rhombohedral HfNi3 in R-3m, No. 166, hole transport by r2SCAN with spin–orbit coupling (remark: The undoped crystal's own electrons and holes change the coefficient by 10 μV/K or more up to 10²¹ per cm³ at 300 K, up to 10²¹ at 600 K and up to 10²¹ at 900 K, and the second set's often at heavier doping and lower temperature too. Those values, of which some even have their sign reversed, hang on the overlap, and on giving electrons and holes the same relaxation time. HSE06 gives these bands no gap) => S at carrier concentration 1e+18 cm⁻³ and T = 900 K -5 μV K⁻¹, S at carrier concentration 1e+19 cm⁻³ and T = 900 K -5 μV K⁻¹, S at carrier concentration 1e+20 cm⁻³ and T = 900 K -4 μV K⁻¹, S at carrier concentration 1e+21 cm⁻³ and T = 900 K 10 μV K⁻¹
rhombohedral Al3O3(PO4) in R3m, No. 160, electrons as charge carriers by r2SCAN with spin–orbit coupling => S at carrier concentration 1e+18 cm⁻³ and T = 900 K -530 μV K⁻¹, S at carrier concentration 1e+19 cm⁻³ and T = 900 K -334 μV K⁻¹, S at carrier concentration 1e+20 cm⁻³ and T = 900 K -152 μV K⁻¹
SrNiTeO6 in P312, electrons by HSE06 with spin–orbit coupling => S at carrier concentration 1e+18 cm⁻³ and T = 900 K -808 μV K⁻¹, S at carrier concentration 1e+19 cm⁻³ and T = 900 K -609 μV K⁻¹, S at carrier concentration 1e+20 cm⁻³ and T = 900 K -411 μV K⁻¹, S at carrier concentration 1e+21 cm⁻³ and T = 900 K -214 μV K⁻¹
YGaO3 in C2/c, holes by HSE06 with spin–orbit coupling => S at carrier concentration 1e+18 cm⁻³ and T = 900 K 754 μV K⁻¹, S at carrier concentration 1e+19 cm⁻³ and T = 900 K 555 μV K⁻¹, S at carrier concentration 1e+20 cm⁻³ and T = 900 K 358 μV K⁻¹, S at carrier concentration 1e+21 cm⁻³ and T = 900 K 165 μV K⁻¹
monoclinic Mg3WO6 in P21/c, No. 14, electrons as charge carriers by HSE06 with spin–orbit coupling => S at carrier concentration 1e+18 cm⁻³ and T = 900 K -778 μV K⁻¹, S at carrier concentration 1e+19 cm⁻³ and T = 900 K -580 μV K⁻¹, S at carrier concentration 1e+20 cm⁻³ and T = 900 K -382 μV K⁻¹, S at carrier concentration 1e+21 cm⁻³ and T = 900 K -188 μV K⁻¹
monoclinic Ba2ZnSbP in P21/m, No. 11, electrons as charge carriers by HSE06 with spin–orbit coupling => S at carrier concentration 1e+18 cm⁻³ and T = 900 K -449 μV K⁻¹, S at carrier concentration 1e+19 cm⁻³ and T = 900 K -500 μV K⁻¹, S at carrier concentration 1e+20 cm⁻³ and T = 900 K -307 μV K⁻¹, S at carrier concentration 1e+21 cm⁻³ and T = 900 K -121 μV K⁻¹
monoclinic Sn3TeSeS in P21/m, No. 11, electrons as charge carriers by r2SCAN with spin–orbit coupling (remark: The undoped crystal's own electrons and holes change the coefficient by 10 μV/K or more up to 10¹⁸ per cm³ at 600 K and up to 10¹⁹ at 900 K, and the second set's often at heavier doping and lower temperature too. Those values hang on the gap, and on giving electrons and holes the same relaxation time. r2SCAN usually makes a gap too narrow. HSE06 gives these bands a gap of 0.54 eV) => S at carrier concentration 1e+18 cm⁻³ and T = 900 K -146 μV K⁻¹, S at carrier concentration 1e+19 cm⁻³ and T = 900 K -226 μV K⁻¹, S at carrier concentration 1e+20 cm⁻³ and T = 900 K -140 μV K⁻¹
CsSmO2 in P63/mmc, holes by HSE06 => S at carrier concentration 1e+18 cm⁻³ and T = 900 K 887 μV K⁻¹, S at carrier concentration 1e+19 cm⁻³ and T = 900 K 689 μV K⁻¹, S at carrier concentration 1e+20 cm⁻³ and T = 900 K 491 μV K⁻¹, S at carrier concentration 1e+21 cm⁻³ and T = 900 K 299 μV K⁻¹
orthorhombic BaCaSn in Pnma, No. 62, electrons as charge carriers by r2SCAN with spin–orbit coupling (remark: The undoped crystal's own electrons and holes change the coefficient by 10 μV/K or more up to 10¹⁸ per cm³ at 600 K and up to 10¹⁹ at 900 K, and the second set's often at heavier doping and lower temperature too. Those values hang on the gap, and on giving electrons and holes the same relaxation time. r2SCAN usually makes a gap too narrow. HSE06 gives these bands a gap of 0.57 eV) => S at carrier concentration 1e+18 cm⁻³ and T = 900 K -193 μV K⁻¹, S at carrier concentration 1e+19 cm⁻³ and T = 900 K -263 μV K⁻¹, S at carrier concentration 1e+20 cm⁻³ and T = 900 K -188 μV K⁻¹, S at carrier concentration 1e+21 cm⁻³ and T = 900 K -94 μV K⁻¹
triclinic NaClO4·2H2O in P-1, No. 2, electrons as charge carriers by HSE06 with spin–orbit coupling => S at carrier concentration 1e+18 cm⁻³ and T = 900 K -564 μV K⁻¹, S at carrier concentration 1e+19 cm⁻³ and T = 900 K -367 μV K⁻¹, S at carrier concentration 1e+20 cm⁻³ and T = 900 K -180 μV K⁻¹
triclinic RhPS4 in P-1, No. 2, hole transport by HSE06 with spin–orbit coupling => S at carrier concentration 1e+18 cm⁻³ and T = 900 K 776 μV K⁻¹, S at carrier concentration 1e+19 cm⁻³ and T = 900 K 577 μV K⁻¹, S at carrier concentration 1e+20 cm⁻³ and T = 900 K 379 μV K⁻¹, S at carrier concentration 1e+21 cm⁻³ and T = 900 K 184 μV K⁻¹
monoclinic Pb2Ti3O8 in C2/m, No. 12, electrons as charge carriers by r2SCAN with spin–orbit coupling => S at carrier concentration 1e+18 cm⁻³ and T = 900 K -736 μV K⁻¹, S at carrier concentration 1e+19 cm⁻³ and T = 900 K -538 μV K⁻¹, S at carrier concentration 1e+20 cm⁻³ and T = 900 K -343 μV K⁻¹, S at carrier concentration 1e+21 cm⁻³ and T = 900 K -165 μV K⁻¹